Calculated properties

formula, symmetry, functional, remark, result
orthorhombic TaOsFeZn, Imm2, DFT-PBEsol, another spin order may be lower, total spin moment 0.75 μB per formula unit
tetragonal BaCuF4, I4/mcm, r2SCAN+rVV10, -, net moment 0.00 μB/formula unit
Ba8Ge7O21(SO3), P1, hybrid DFT (HSE06), -, total spin moment per formula unit 0.00 μB
trigonal CoZn2, P-3m1, DFT (LDA), -, net magnetic moment 1.20 μB per formula unit
tetragonal Gd2BiO2, I4/mmm, DFT (LDA), other calculations of this phase find no net moment, total spin moment 13.95 μB per formula unit
rhombohedral Rb2CoNp3O12, R-3m, DFT (r2SCAN), -, total magnetic moment per formula unit 2.00 μB
monoclinic Fe3CuSb8, P2/m, DFT (r2SCAN), -, total magnetic moment 0.00 μB/formula unit
monoclinic TaMoSe4, Cm, r2SCAN+rVV10, -, magnetic moment 0.00 μB per formula unit